With r²SCAN, we obtain for HfSiAs (space group I4/mmm) a volume of 17.7 Å3/atom.
Calculations on Li2TiVO4 (space group P2/m) with r2SCAN+U (remark: the magnetic order is undecided) yield a largest atomic magnetic moment of 1.93 Bohr magnetons, a μ0M of 0.00 T and an energy of the lowest non-ferromagnetic order relative to the ferromagnetic state of -58 meV per magnetic atom.
With r2SCAN+D3(BJ), we obtain for a neutral Mo-on-Ti antisite in WTiMoS6 (space group P3m1) (36-atom cell) an average nearest-neighbor outward relaxation at the defect site of -0.012 angstrom and a largest atomic shift in the host crystal of 0.022 angstrom.
Calculations on Mn3S4 (space group Cmmm) with r²SCAN yield a largest atomic magnetic moment of 4.13 Bohr magnetons, a μ0M of 0.00 T, an abs((N_↑ − N_↓)/(N_↑ + N_↓)) at EF of 0.0 % and an energy of the lowest non-ferromagnetic order relative to the ferromagnetic state of -20 meV per magnetic atom.
With GLLB-SC, we obtain for GeSiN2O (space group P21, No. 4) ((100) biaxial strain, ε∥ = +3%, ε⊥ = 0) a harmonic mean of the directional hole effective masses of 5.537 m0.
Calculations on ZnCuNaF6 (space group R-3, No. 148) with r²SCAN yield a ΔEf of -2.28 eV atom⁻¹.
Calculations on Sr2CrRuO6 (space group R-3) (double counting: following, kelvin: 600) with PBEsol+DMFT at 600 K yield a magnetic-ion character at the poorer band edge in DMFT, set to 0 if gapless or if a wide band determines the gap of 40 %.
With r²SCAN, we obtain for PbAs2O6 (space group P-31m, No. 162) a calculated Eg^dir of 3.39 eV.
Calculations on Zn3EuLiO5 (space group R3m, No. 160) with r²SCAN yield a density of 5.76 g/cm3, a formation energy ΔEcp relative to the most competing phases of 73 meV per atom and a cohesive energy of 4.23 eV atom⁻¹.
With Boltzmann equation in PET-OMat, on a structure that the potential relaxed and DFT didn't, we obtain for ULa2O6 (space group P-3m1, No. 164) (temperature: 300) an orientationally averaged κph at room temperature from the BTE with MLIP force constants of 4.32 W/(m·K), a highest principal lattice thermal conductivity at room temperature from the Peierls–Boltzmann equation with a machine-learned force field of 4.46 W/(m·K), a Boltzmann-transport lattice thermal conductivity κl along the poorest-conducting direction at room temperature from a machine-learned force field of 4.03 W/(m·K), a lattice thermal conductivity anisotropy ratio κ_max/κ_min at room temperature (BTE, machine-learned potential) of 1.11, a mean lattice contribution to the thermal conductivity at room temperature with all elements monoisotopic (Boltzmann equation, machine-learnt potential) of 4.33 W/(m·K) and a phonon ⟨Γ/ω⟩ at room temperature (MLIP, BTE) of 3.3 %.
With LDA, we obtain for ordered CsCl0.5Br0.5 (space group P4/mmm, No. 123) (ε_biax = +3.6% in the (001) plane) a volume of 35.6 Å3/atom.
With r2SCAN+U, we obtain for CsMoBr3 (space group C2/c) a ΔEf of -1.26 eV atom⁻¹.
With PBEsol, we obtain for DyFeNiSi2 (space group I-4m2) a density of 7.71 g/cm3 and a D(EF) of 0.58 per eV per atom.
With LDA, we obtain for a 2D form of β-hafnium nitride bromide (2 monolayers) a cleavage energy Ecl of 0.16 J m-2.
Calculations on 2Ha-tantalum(IV) selenide with optB86b-vdW yield a net spin moment of 0.00 Bohr magnetons per atom.
Calculations on ordered Ba0.5Sr0.5Be2N2 (space group P4/m, No. 83) with HSE06 yield a calculated Eg^dir of 1.73 eV.